Formula; Symmetry; Method; Result
HfTiPt2S8; C2/m; GGA-PBE; "conventional cell volume 501.3 Å³; number of atoms in the cell 24; volume per atom 20.89 Å³"
HfAgCu; I4mm; SevenNet-l3i5 (machine-learned potential); conventional cell volume (6 atoms) 100.9 Å³